Computed values

Calculations on Sc3PdZn2 (#164) with r²SCAN (remark: metallic, and in good metals electrons carry most of the heat) yield a B/G ratio of 2.13, a v_l of 5.20 km s⁻¹, a v_t of 2.79 km s⁻¹, a v_m of 3.12 km s⁻¹, a T_Debye of 353 K and a κ_L,min of 0.87 W/mK.